Computed values

According to HSE06 with spin–orbit coupling, hole carriers in Mg3PN [P4/mbm, #127] has a Seebeck coefficient at 900 K and a carrier concentration of 1e+18 cm⁻³ of 648 uV/K, a Seebeck coefficient at 900 K and a carrier concentration of 1e+19 cm⁻³ of 451 uV/K, a Seebeck coefficient at 900 K and a carrier concentration of 1e+20 cm⁻³ of 261 uV/K and a Seebeck coefficient at 900 K and a carrier concentration of 1e+21 cm⁻³ of 125 uV/K. At the r2SCAN with spin–orbit coupling level, electrons in C5H12CuIN2S [P-1] shows a Seebeck coefficient at 900 K and a carrier concentration of 1e+18 cm⁻³ of -757 uV/K, a Seebeck coefficient at 900 K and a carrier concentration of 1e+19 cm⁻³ of -559 uV/K, a Seebeck coefficient at 900 K and a carrier concentration of 1e+20 cm⁻³ of -361 uV/K and a Seebeck coefficient at 900 K and a carrier concentration of 1e+21 cm⁻³ of -168 uV/K. According to r2SCAN with spin–orbit coupling, electrons in Co2PdNb4Se12 [C2/m] (remark: The undoped crystal's own electrons and holes change the coefficient by 10 μV/K or more up to 10²⁰ per cm³ at 300 K, up to 10²⁰ at 600 K and up to 10²⁰ at 900 K, and the second set's often at heavier doping and lower temperature too. Those values hang on the overlap, and on giving electrons and holes the same relaxation time. r2SCAN can close a real gap) has a Seebeck coefficient at 900 K and a carrier concentration of 1e+21 cm⁻³ of -44 uV/K. According to r2SCAN with spin–orbit coupling, hole carriers in LaPtSbO6 [P312, #149] (remark: The holes are so heavy that they may hop rather than move in bands, which the calculation assumes) has a Seebeck coefficient at 900 K and a carrier concentration of 1e+18 cm⁻³ of 853 uV/K, a Seebeck coefficient at 900 K and a carrier concentration of 1e+19 cm⁻³ of 655 uV/K, a Seebeck coefficient at 900 K and a carrier concentration of 1e+20 cm⁻³ of 456 uV/K and a Seebeck coefficient at 900 K and a carrier concentration of 1e+21 cm⁻³ of 255 uV/K. According to r2SCAN with spin–orbit coupling, holes in Zn2InSbO6 [R3] has a Seebeck coefficient at 900 K and a carrier concentration of 1e+18 cm⁻³ of 878 uV/K, a Seebeck coefficient at 900 K and a carrier concentration of 1e+19 cm⁻³ of 680 uV/K, a Seebeck coefficient at 900 K and a carrier concentration of 1e+20 cm⁻³ of 482 uV/K and a Seebeck coefficient at 900 K and a carrier concentration of 1e+21 cm⁻³ of 284 uV/K. According to r2SCAN with spin–orbit coupling, conduction electrons in Rb2(H3PO4)(SeO4) [Pc, #7] has a Seebeck coefficient at 900 K and a carrier concentration of 1e+18 cm⁻³ of -587 uV/K, a Seebeck coefficient at 900 K and a carrier concentration of 1e+19 cm⁻³ of -389 uV/K, a Seebeck coefficient at 900 K and a carrier concentration of 1e+20 cm⁻³ of -200 uV/K and a Seebeck coefficient at 900 K and a carrier concentration of 1e+21 cm⁻³ of -50 uV/K. At the HSE06 with spin–orbit coupling level, hole carriers in Bi2SeS2 [R-3m, #166] shows a Seebeck coefficient at 900 K and a carrier concentration of 1e+19 cm⁻³ of 460 uV/K, a Seebeck coefficient at 900 K and a carrier concentration of 1e+20 cm⁻³ of 370 uV/K and a Seebeck coefficient at 900 K and a carrier concentration of 1e+21 cm⁻³ of 186 uV/K. At the r2SCAN with spin–orbit coupling level, hole carriers in Zr2InC MAX phase (remark: The undoped crystal's own electrons and holes change the coefficient by 10 μV/K or more up to 10²¹ per cm³ at 300 K, up to 10²¹ at 600 K and up to 10²¹ at 900 K, and the second set's often at heavier doping and lower temperature too. Those values hang on the overlap, and on giving electrons and holes the same relaxation time. r2SCAN can close a real gap. HSE06 gives these bands no gap) shows a Seebeck coefficient at 900 K and a carrier concentration of 1e+18 cm⁻³ of 12 uV/K, a Seebeck coefficient at 900 K and a carrier concentration of 1e+19 cm⁻³ of 12 uV/K, a Seebeck coefficient at 900 K and a carrier concentration of 1e+20 cm⁻³ of 13 uV/K and a Seebeck coefficient at 900 K and a carrier concentration of 1e+21 cm⁻³ of 15 uV/K. At the HSE06 with spin–orbit coupling level, conduction electrons in OII-hafnium oxide shows a Seebeck coefficient at 900 K and a carrier concentration of 1e+18 cm⁻³ of -618 uV/K, a Seebeck coefficient at 900 K and a carrier concentration of 1e+19 cm⁻³ of -420 uV/K, a Seebeck coefficient at 900 K and a carrier concentration of 1e+20 cm⁻³ of -227 uV/K and a Seebeck coefficient at 900 K and a carrier concentration of 1e+21 cm⁻³ of -74 uV/K. At the r2SCAN with spin–orbit coupling level, conduction electrons in AsTeSe2 [P1, #1] (remark: The undoped crystal's own electrons and holes change the coefficient by 10 μV/K or more up to 10¹⁸ per cm³ at 900 K, and the second set's often at heavier doping and lower temperature too. Those values hang on the gap, and on giving electrons and holes the same relaxation time. r2SCAN usually makes a gap too narrow. HSE06 gives these bands a gap of 1.35 eV) shows a Seebeck coefficient at 900 K and a carrier concentration of 1e+18 cm⁻³ of -522 uV/K, a Seebeck coefficient at 900 K and a carrier concentration of 1e+19 cm⁻³ of -492 uV/K, a Seebeck coefficient at 900 K and a carrier concentration of 1e+20 cm⁻³ of -300 uV/K and a Seebeck coefficient at 900 K and a carrier concentration of 1e+21 cm⁻³ of -130 uV/K. According to r2SCAN with spin–orbit coupling, hole carriers in CaGe(BO3)2 [R-3, #148] has a Seebeck coefficient at 900 K and a carrier concentration of 1e+18 cm⁻³ of 902 uV/K, a Seebeck coefficient at 900 K and a carrier concentration of 1e+19 cm⁻³ of 704 uV/K, a Seebeck coefficient at 900 K and a carrier concentration of 1e+20 cm⁻³ of 506 uV/K and a Seebeck coefficient at 900 K and a carrier concentration of 1e+21 cm⁻³ of 308 uV/K. At the r2SCAN with spin–orbit coupling level, conduction electrons in palladium(II) bromide (PdBr2) [C2/c, #15] (remark: The undoped crystal's own electrons and holes change the coefficient by 10 μV/K or more up to 10¹⁹ per cm³ at 900 K, and the second set's often at heavier doping and lower temperature too. Those values hang on the gap, and on giving electrons and holes the same relaxation time. r2SCAN usually makes a gap too narrow. HSE06 gives these bands a gap of 1.84 eV) shows a Seebeck coefficient at 900 K and a carrier concentration of 1e+18 cm⁻³ of -389 uV/K, a Seebeck coefficient at 900 K and a carrier concentration of 1e+19 cm⁻³ of -472 uV/K, a Seebeck coefficient at 900 K and a carrier concentration of 1e+20 cm⁻³ of -320 uV/K and a Seebeck coefficient at 900 K and a carrier concentration of 1e+21 cm⁻³ of -148 uV/K. According to r2SCAN with spin–orbit coupling, conduction electrons in barium magnesium antimonide BaMg2Sb2 [P-3m1, #164] (remark: The undoped crystal's own electrons and holes change the coefficient by 10 μV/K or more up to 10¹⁸ per cm³ at 900 K, and the second set's often at heavier doping and lower temperature too. Those values hang on the gap, and on giving electrons and holes the same relaxation time. r2SCAN usually makes a gap too narrow. HSE06 gives these bands a gap of 1.14 eV) has a Seebeck coefficient at 900 K and a carrier concentration of 1e+18 cm⁻³ of -619 uV/K, a Seebeck coefficient at 900 K and a carrier concentration of 1e+19 cm⁻³ of -469 uV/K, a Seebeck coefficient at 900 K and a carrier concentration of 1e+20 cm⁻³ of -275 uV/K and a Seebeck coefficient at 900 K and a carrier concentration of 1e+21 cm⁻³ of -103 uV/K. At the r2SCAN with spin–orbit coupling level, conduction electrons in Ba2TeO5 [C2/c, #15] shows a Seebeck coefficient at 900 K and a carrier concentration of 1e+18 cm⁻³ of -574 uV/K, a Seebeck coefficient at 900 K and a carrier concentration of 1e+19 cm⁻³ of -376 uV/K, a Seebeck coefficient at 900 K and a carrier concentration of 1e+20 cm⁻³ of -191 uV/K and a Seebeck coefficient at 900 K and a carrier concentration of 1e+21 cm⁻³ of -62 uV/K. According to r2SCAN with spin–orbit coupling, hole carriers in bradleyite (Na3Mg(CO3)(PO4)) (remark: The holes are so heavy that they may hop rather than move in bands, which the calculation assumes) has a Seebeck coefficient at 900 K and a carrier concentration of 1e+18 cm⁻³ of 864 uV/K, a Seebeck coefficient at 900 K and a carrier concentration of 1e+19 cm⁻³ of 666 uV/K, a Seebeck coefficient at 900 K and a carrier concentration of 1e+20 cm⁻³ of 468 uV/K and a Seebeck coefficient at 900 K and a carrier concentration of 1e+21 cm⁻³ of 269 uV/K. At the r2SCAN with spin–orbit coupling level, conduction electrons in potassium hexafluorotitanate (K2TiF6) [P6_3mc, #186] (remark: The electrons are so heavy that they may hop rather than move in bands, which the calculation assumes) shows a Seebeck coefficient at 900 K and a carrier concentration of 1e+18 cm⁻³ of -923 uV/K, a Seebeck coefficient at 900 K and a carrier concentration of 1e+19 cm⁻³ of -725 uV/K, a Seebeck coefficient at 900 K and a carrier concentration of 1e+20 cm⁻³ of -526 uV/K and a Seebeck coefficient at 900 K and a carrier concentration of 1e+21 cm⁻³ of -326 uV/K.